First-principles data

r²SCAN gives orthorhombic Ni4Sr3Si4 in Immm, #71 a bare intraband plasma frequency ħω_p of 3.45 eV, a lowest unscreened intraband plasma energy over electric-field directions of 2.14 eV, a position of the lowest plasmon resonance of 13.80 eV, a −ε_1/ε_2 at 633 nm of 0.34, a solar-weighted absorptance of an optically thick sample of 42 % and a visible light transmission (VLT) through a 10 nm film of 40 %.
r²SCAN gives orthorhombic ZnRh6Mg5 in Immm, #71 a bare intraband plasma frequency ħω_p of 6.34 eV, a lowest unscreened intraband plasma energy over electric-field directions of 6.05 eV, a position of the lowest plasmon resonance of 15.62 eV, a −ε_1/ε_2 at 633 nm of 0.47, a solar-weighted absorptance of an optically thick sample of 32 % and a visible light transmission (VLT) through a 10 nm film of 37 %.
r²SCAN+rVV10 gives monoclinic AgTlI3 in P2_1/m, #11 a bare intraband plasma frequency ħω_p of 1.85 eV, a lowest unscreened intraband plasma energy over electric-field directions of 0.70 eV, a position of the lowest plasmon resonance of 13.78 eV, a solar-weighted absorptance of an optically thick sample of 72 %, a visible light transmission (VLT) through a 10 nm film of 91 % and a spectral width of the indefinite-permittivity range of 0.48 eV.
r²SCAN gives Pt3Au2Ga8 in Cmmm a bare intraband plasma frequency ħω_p of 5.28 eV, a lowest unscreened intraband plasma energy over electric-field directions of 4.79 eV, a position of the lowest plasmon resonance of 14.84 eV, a −ε_1/ε_2 at 633 nm of 0.37, a solar-weighted absorptance of an optically thick sample of 32 % and a visible light transmission (VLT) through a 10 nm film of 20 %.
r²SCAN predicts that rhombohedral Pt4PdS8 in R-3m, #166 has a bare intraband plasma frequency ħω_p of 2.65 eV, a lowest unscreened intraband plasma energy over electric-field directions of 1.88 eV, a position of the lowest plasmon resonance of 20.89 eV, a solar-weighted absorptance of an optically thick sample of 57 %, a visible light transmission (VLT) through a 10 nm film of 35 % and a spectral width of the indefinite-permittivity range of 0.00 eV.
r²SCAN gives cubic GaMn4Hf in F-43m, #216 a bare intraband plasma frequency ħω_p of 2.02 eV, a position of the lowest plasmon resonance of 16.36 eV, a −ε_1/ε_2 at 633 nm of 0.21, a solar-weighted absorptance of an optically thick sample of 38 %, a visible light transmission (VLT) through a 10 nm film of 18 % and a mean ε2 over 800–2500 nm (interband only, no Drude term) of 51.
r²SCAN gives full-Heusler SnMnCo2 a bare intraband plasma frequency ħω_p of 5.23 eV, a position of the lowest plasmon resonance of 14.90 eV, a solar-weighted absorptance of an optically thick sample of 49 %, a visible light transmission (VLT) through a 10 nm film of 22 % and a mean ε2 over 800–2500 nm (interband only, no Drude term) of 7.2.
r²SCAN predicts that rhombohedral Pt5LaSb in R-3, #148 has a bare intraband plasma frequency ħω_p of 1.86 eV, a position of the lowest plasmon resonance of 12.64 eV, a solar-weighted absorptance of an optically thick sample of 40 %, a visible light transmission (VLT) through a 10 nm film of 17 %, a spectral width of the indefinite-permittivity range of 0.00 eV and a mean ε2 over 800–2500 nm (interband only, no Drude term) of 45.
r²SCAN predicts that hexagonal Ni4Sb3As in P-6m2, #187 has a bare intraband plasma frequency ħω_p of 5.88 eV, a lowest unscreened intraband plasma energy over electric-field directions of 4.88 eV, a position of the lowest plasmon resonance of 17.71 eV, a −ε_1/ε_2 at 633 nm of 0.58, a solar-weighted absorptance of an optically thick sample of 35 % and a visible light transmission (VLT) through a 10 nm film of 34 %.
r²SCAN gives YbHgF4 in P4/mmm a bare intraband plasma frequency ħω_p of 1.93 eV, a lowest unscreened intraband plasma energy over electric-field directions of 1.16 eV, a position of the lowest plasmon resonance of 1.47 eV, an above-plasmon transparency window width of 3.08 eV, a solar-weighted absorptance of an optically thick sample of 79 % and a visible light transmission (VLT) through a 10 nm film of 94 %.
r²SCAN gives orthorhombic Zn8PtRh2 in Immm, #71 a bare intraband plasma frequency ħω_p of 5.35 eV, a lowest unscreened intraband plasma energy over electric-field directions of 3.85 eV, a position of the lowest plasmon resonance of 13.80 eV, a −ε_1/ε_2 at 633 nm of 0.22, a solar-weighted absorptance of an optically thick sample of 37 % and a visible light transmission (VLT) through a 10 nm film of 28 %.
r²SCAN predicts that SrIrGa3 in I4mm has a bare intraband plasma frequency ħω_p of 5.27 eV, a lowest unscreened intraband plasma energy over electric-field directions of 4.40 eV, a position of the lowest plasmon resonance of 13.62 eV, a −ε_1/ε_2 at 633 nm of 0.95, a solar-weighted absorptance of an optically thick sample of 32 % and a visible light transmission (VLT) through a 10 nm film of 34 %.